Computed values

According to N12, Li₂BaSrSb₂ in P3̄m1, trigonal has a unit cell volume of 171.9 Å³ and a number of formula units Z of 1.
At the r2SCAN+rVV10 level, Pb3Sn in P4/mmm shows a unit cell volume (4 atoms) of 118.2 Å³.
At the SevenNet-0 (machine-learned potential) level, InSc₂AlSb₄ in R3m, rhombohedral shows a unit cell volume (hexagonal axes) of 826.1 Å³ and a number of formula units Z of 3.
At the MACE-MPA-0 (machine-learned potential) level, NbTiSi₂ in Cmmm, orthorhombic shows a unit cell volume of 121.4 Å³ and a number of formula units Z of 2.